1. CrIrGa2 intermetallic (#225): r2SCAN log moment slope with log volume 0.71, hydrostatic bulk modulus 170 GPa
2. sodium aluminum arsenide Na3AlAs2 (#72), evaluated at temperature T = 300 K: r2SCAN frequency below which heat is carried in 100 nm grains (50%) 58 cm-1, frequency below which heat is carried in 100 nm grains (90%) 278 cm-1
3. sodium cadmium protactinium selenide Na2CdPaSe4 (#10): r2SCAN+rVV10 energy above hull 32 meV/atom, cohesive energy 3.99 eV/atom, density 5.81 g/cm³, formation energy with spin-orbit coupling -1.332 eV/atom
4. C3H12AlN (#160), at the lattice parameters of C3H12GaN: LDA calculated smallest direct gap 5.140 eV